Calculated properties

r²SCAN + spin-orbit coupling run on NASICON-type PbTi4P6O24, electron carriers (remark: The electrons are so heavy that they may hop rather than move in bands, which the calculation assumes) finished: Seebeck coefficient at 600 K (doping 1e+18 per cm³) = -872 μV/K, Seebeck coefficient at 600 K (doping 1e+19 per cm³) = -674 μV/K, Seebeck coefficient at 600 K (doping 1e+20 per cm³) = -475 μV/K, Seebeck coefficient at 600 K (doping 1e+21 per cm³) = -278 μV/K
r²SCAN + spin-orbit coupling run on Sr2AuN [Cmcm], holes (remark: The undoped crystal's own electrons and holes change the coefficient by 10 μV/K or more up to 10²⁰ per cm³ at 300 K, up to 10²⁰ at 600 K and up to 10²¹ at 900 K, and the second set's often at heavier doping and lower temperature too. Those values, of which some even have their sign reversed, hang on the gap, and on giving electrons and holes the same relaxation time. r2SCAN can close a real gap) finished: Seebeck coefficient at 600 K (doping 1e+18 per cm³) = -44 μV/K, Seebeck coefficient at 600 K (doping 1e+19 per cm³) = -39 μV/K, Seebeck coefficient at 600 K (doping 1e+21 per cm³) = 54 μV/K
r²SCAN + spin-orbit coupling run on ZnCdMg14O16 [Pmmm], electron carriers finished: Seebeck coefficient at 600 K (doping 1e+18 per cm³) = -453 μV/K, Seebeck coefficient at 600 K (doping 1e+19 per cm³) = -259 μV/K, Seebeck coefficient at 600 K (doping 1e+20 per cm³) = -97 μV/K
HSE06 + spin-orbit coupling run on trigonal Cr2NaK3O8, electron carriers (remark: The electrons are so heavy that they may hop rather than move in bands, which the calculation assumes) finished: Seebeck coefficient at 600 K (doping 1e+18 per cm³) = -818 μV/K, Seebeck coefficient at 600 K (doping 1e+19 per cm³) = -620 μV/K, Seebeck coefficient at 600 K (doping 1e+20 per cm³) = -421 μV/K, Seebeck coefficient at 600 K (doping 1e+21 per cm³) = -223 μV/K